First-principles data

LDA run on BiSbSe2Te (P21/m) finished: cell volume (Z = 2) = 281.6 Å³
HSE06 run on Ba5Bi2OTe (P4/mmm, no. 123) finished: cell volume = 353.7 Å³, number of atoms in the cell = 9
SOGGA run on Au2CdZn (P4/mmm) finished: cell volume = 66.20 Å³, number of atoms in the cell = 4, volume per atom = 16.55 Å³
r2SCAN run on La3Mg2Sc (Cmmm, no. 65) finished: cell volume (24 atoms) = 757.7 Å³, volume per atom = 31.57 Å³
r2SCAN+rVV10 run on PtS4W (C2/m, no. 12) finished: cell volume (Z = 2) = 229.6 Å³
r2SCAN run on Cd7S2Te5 (R3m, no. 160) finished: cell volume (hexagonal axes, Z = 3) = 1355 Å³
HSE06 run on CsNbSe4Tl2 (I-42m, no. 121) finished: cell volume (Z = 2) = 565.9 Å³
r2SCAN run on Co5Cu2Y12 (Imm2, no. 44) finished: cell volume (Z = 2) = 905.5 Å³